{"formula": "B16CaMg7", "sg": "P6/mmm", "xc": "r²SCAN", "volume of the conventional unit cell (24 atoms) [Å³]": 237.4, "volume per atom [Å³]": 9.890}
{"formula": "Ir2SnTi", "sg": "I4/mmm", "xc": "GGA-PBEsol", "conventional cell volume (8 atoms) [Å³]": 124.1}
{"formula": "FeGa2NiRh4", "sg": "P4/mmm", "xc": "r²SCAN", "unit cell volume (8 atoms) [Å³]": 105.4}
{"formula": "FeP2Ru", "sg": "P21/m", "xc": "r²SCAN", "unit cell volume [Å³]": 99.36, "number of formula units Z": 2}
{"formula": "Li2Pb2Se3", "sg": "C2/m", "xc": "TM", "remark": "doubtful: the cell isn't fully relaxed", "unit cell volume (14 atoms) [Å³]": 339.3}
{"formula": "Zn2WPN5", "sg": "Cc", "xc": "r²SCAN", "cell volume V [Å³]": 477.7, "number of formula units Z": 4}
{"formula": "BSb", "sg": "F-43m", "xc": "HSE", "volume of the conventional unit cell (Z = 4) [Å³]": 142.7}
{"formula": "Al2MoRu3", "sg": "Cmmm", "xc": "MACE-MPA-0 (machine-learned potential)", "volume of the unit cell [Å³]": 339.3, "number of atoms in the cell": 24, "volume per atom [Å³]": 14.14}
{"formula": "In4LaY", "sg": "F-43m", "xc": "HSE03", "volume of the unit cell [Å³]": 633.2, "number of formula units Z": 4, "volume per atom [Å³]": 26.39}
{"formula": "Ca2IrO6Rh", "sg": "C2/m", "xc": "r²SCAN", "unit cell volume [Å³]": 224.2, "number of atoms in the cell": 20, "volume per atom [Å³]": 11.21}
{"formula": "Ag2S", "sg": "Cmcm", "xc": "GGA-PBEsol", "conventional cell volume (12 atoms) [Å³]": 232.6}
{"formula": "NiSrZn", "sg": "C2/m", "xc": "r²SCAN", "cell volume V (12 atoms) [Å³]": 258.0, "volume per atom [Å³]": 21.50}